Calculations on TbRbSe2 [R-3m] with PBE yield a conventional cell volume (hexagonal axes) of 376.7 Å³ and a number of atoms in the cell of 12.

With SevenNet-0 (machine-learned potential), we obtain for Rh2O3(II)-type Ga2O3 a conventional cell volume of 196.0 Å³ and a number of formula units Z of 4.

With r²SCAN, we obtain for tetragonal SrSnO3 [I4/mcm] a conventional cell volume (Z = 4) of 264.9 Å³ and a volume per atom of 13.25 Å³.

With r²SCAN+U, we obtain for V5Ba5O14 [C2/m] a conventional cell volume of 700.3 Å³, a number of atoms in the cell of 48 and a volume per atom of 14.59 Å³.

With PET-OMAD-S (machine-learned potential), we obtain for BaAg2Ga3 [P6/mmm] a conventional cell volume of 123.8 Å³, a number of atoms in the cell of 6 and a volume per atom of 20.64 Å³.

Calculations on NbPd3Te3 [P21/m] with r²SCAN+rVV10 yield a conventional cell volume of 302.3 Å³ and a number of atoms in the cell of 14.

With HSE06+D3(BJ), we obtain for Nb2TaS6H3 [Cm] a conventional cell volume (Z = 2) of 336.7 Å³ and a volume per atom of 14.03 Å³.

With PBE+U, we obtain for V2Bi2Al2O9 [Pbam] a conventional cell volume (Z = 2) of 406.5 Å³.

With r²SCAN, we obtain for BeMgO2 [Pmn21] a conventional cell volume of 649.6 Å³, a number of atoms in the cell of 80 and a volume per atom of 8.120 Å³.

Calculations on Pb5Se5Te [C2/m] with GFN1-xTB (tight binding) yield a conventional cell volume of 607.1 Å³ and a number of formula units Z of 2.

With PET-OMat-S (machine-learned potential), we obtain for SnGeSi4 [P-1] a conventional cell volume (Z = 2) of 277.0 Å³ and a volume per atom of 23.08 Å³.

Calculations on HgMgLi4 [P21/m] with r²SCAN yield a conventional cell volume of 218.2 Å³, a number of formula units Z of 2 and a volume per atom of 18.18 Å³.